First-principles data

At the DFT (r2SCAN) level, Pd4PtCu5 (#123) shows a reflectance at 450 nm of 57 %, a reflectance at 550 nm of 61 %, a reflectance at 633 nm of 63 % and a reflectance at 650 nm of 63 %.

At the DFT (r2SCAN) level, Zn2Ga4Al (#166) shows a reflectance at 450 nm of 91 %, a reflectance at 550 nm of 92 %, a reflectance at 633 nm of 92 % and a reflectance at 650 nm of 92 %.

At the DFT (r2SCAN) level, MnNi9Si2 (P4/mmm) shows a reflectance at 450 nm of 60 %, a reflectance at 550 nm of 63 %, a reflectance at 633 nm of 66 % and a reflectance at 650 nm of 66 %.

At the DFT (r2SCAN) level, PdPtCu4 (#216) shows a reflectance at 450 nm of 64 %, a reflectance at 550 nm of 61 %, a reflectance at 633 nm of 67 % and a reflectance at 650 nm of 66 %.

At the DFT (r2SCAN) level, YZrPd2 (#123) shows a reflectance at 450 nm of 30 %, a reflectance at 550 nm of 51 %, a reflectance at 633 nm of 56 % and a reflectance at 650 nm of 56 %.

According to r2SCAN+rVV10, La5Ge2P2 (#64) has a reflectance at 450 nm of 40 %, a reflectance at 550 nm of 38 %, a reflectance at 633 nm of 41 % and a reflectance at 650 nm of 41 %.

At the DFT (r2SCAN) level, K2NaMgF6 (#225) shows a reflectance at 450 nm of 1 %, a reflectance at 550 nm of 0.0 %, a reflectance at 633 nm of 0.0 % and a reflectance at 650 nm of 1 %.

According to DFT (r2SCAN), La8Ir4Au (R-3m) has a reflectance at 450 nm of 35 %, a reflectance at 550 nm of 37 %, a reflectance at 633 nm of 52 % and a reflectance at 650 nm of 53 %.

At the DFT (r2SCAN) level, YAl2Sn (P4/mmm) shows a reflectance at 450 nm of 66 %, a reflectance at 550 nm of 66 %, a reflectance at 633 nm of 64 % and a reflectance at 650 nm of 64 %.

According to DFT (r2SCAN), Hf2Ir5Ge (#55) has a reflectance at 450 nm of 52 %, a reflectance at 550 nm of 52 %, a reflectance at 633 nm of 51 % and a reflectance at 650 nm of 52 %.

At the DFT (r2SCAN) level, La4B4Cl5 (#12) shows a reflectance at 450 nm of 22 %, a reflectance at 550 nm of 30 %, a reflectance at 633 nm of 21 % and a reflectance at 650 nm of 21 %.

At the DFT (r2SCAN) level, MgPd7Te2 (#139) shows a reflectance at 450 nm of 56 %, a reflectance at 550 nm of 61 %, a reflectance at 633 nm of 64 % and a reflectance at 650 nm of 63 %.

At the DFT (r2SCAN) level, Sc4RhCu3 (Pmmm) shows a reflectance at 450 nm of 31 %, a reflectance at 550 nm of 39 %, a reflectance at 633 nm of 50 % and a reflectance at 650 nm of 52 %.

At the r2SCAN+rVV10 level, Ca2GaBr (#11) shows a reflectance at 450 nm of 38 %, a reflectance at 550 nm of 41 %, a reflectance at 633 nm of 42 % and a reflectance at 650 nm of 42 %.

According to DFT (r2SCAN), Sr2Ga2Si (#12) has a reflectance at 450 nm of 44 %, a reflectance at 550 nm of 47 %, a reflectance at 633 nm of 45 % and a reflectance at 650 nm of 45 %.

According to DFT (r2SCAN), CaAu2GaGe (#129) has a reflectance at 450 nm of 47 %, a reflectance at 550 nm of 56 %, a reflectance at 633 nm of 55 % and a reflectance at 650 nm of 54 %.

At the DFT (r2SCAN) level, CuNb3Se6 (#193) shows a reflectance at 450 nm of 41 %, a reflectance at 550 nm of 43 %, a reflectance at 633 nm of 39 % and a reflectance at 650 nm of 39 %.

According to DFT (r2SCAN), Heusler Co2MnSb (#225) has a reflectance at 450 nm of 52 %, a reflectance at 550 nm of 51 %, a reflectance at 633 nm of 41 % and a reflectance at 650 nm of 39 %.

At the DFT (r2SCAN) level, YMg2Ga (#123) shows a reflectance at 450 nm of 59 %, a reflectance at 550 nm of 61 %, a reflectance at 633 nm of 56 % and a reflectance at 650 nm of 56 %.

At the DFT (r2SCAN) level, TaCuZn2 (#99) shows a reflectance at 450 nm of 49 %, a reflectance at 550 nm of 47 %, a reflectance at 633 nm of 44 % and a reflectance at 650 nm of 44 %.

According to DFT (r2SCAN), La3Mg2Ag (P4/mmm) has a reflectance at 450 nm of 52 %, a reflectance at 550 nm of 53 %, a reflectance at 633 nm of 60 % and a reflectance at 650 nm of 61 %.

At the DFT (r2SCAN) level, AgSe2 (#58) shows a reflectance at 450 nm of 22 %, a reflectance at 550 nm of 18 %, a reflectance at 633 nm of 17 % and a reflectance at 650 nm of 19 %.

According to DFT (r2SCAN), In15Bi (#187) has a reflectance at 450 nm of 91 %, a reflectance at 550 nm of 91 %, a reflectance at 633 nm of 91 % and a reflectance at 650 nm of 91 %.

At the DFT (r2SCAN) level, Sc2TaRu3 (#123) shows a reflectance at 450 nm of 50 %, a reflectance at 550 nm of 49 %, a reflectance at 633 nm of 55 % and a reflectance at 650 nm of 55 %.

According to DFT (r2SCAN), Yb2PdGe6 (Cmce) has a reflectance at 450 nm of 53 %, a reflectance at 550 nm of 51 %, a reflectance at 633 nm of 51 % and a reflectance at 650 nm of 51 %.

At the DFT (r2SCAN) level, Ca2PtCu2 (Immm) shows a reflectance at 450 nm of 46 %, a reflectance at 550 nm of 44 %, a reflectance at 633 nm of 51 % and a reflectance at 650 nm of 52 %.

According to DFT (r2SCAN), Ag7Au3Al (P3m1) has a reflectance at 450 nm of 65 %, a reflectance at 550 nm of 80 %, a reflectance at 633 nm of 84 % and a reflectance at 650 nm of 85 %.

At the r2SCAN+rVV10 level, Ba2La4As3O2 (I4/mmm) shows a reflectance at 450 nm of 34 %, a reflectance at 550 nm of 25 %, a reflectance at 633 nm of 21 % and a reflectance at 650 nm of 20 %.

At the DFT (r2SCAN) level, HfRh3B (Pm-3m) shows a reflectance at 450 nm of 58 %, a reflectance at 550 nm of 43 %, a reflectance at 633 nm of 43 % and a reflectance at 650 nm of 44 %.

At the DFT (r2SCAN) level, YSi2 (P6/mmm) shows a reflectance at 450 nm of 65 %, a reflectance at 550 nm of 69 %, a reflectance at 633 nm of 71 % and a reflectance at 650 nm of 71 %.

At the DFT (r2SCAN) level, Y4In2O (#139) shows a reflectance at 450 nm of 44 %, a reflectance at 550 nm of 44 %, a reflectance at 633 nm of 51 % and a reflectance at 650 nm of 50 %.

At the DFT (r2SCAN) level, Ti3Zn2Ga4 (#12) shows a reflectance at 450 nm of 43 %, a reflectance at 550 nm of 43 %, a reflectance at 633 nm of 45 % and a reflectance at 650 nm of 46 %.